Computed values

PtCoMnHf [No. 47]
functional: WC
remark: another spin order may be lower
net moment per formula unit: 3.76 μB

ZnMn3N [No. 221]
functional: GGA-PBE
net moment per formula unit: 0.00 μB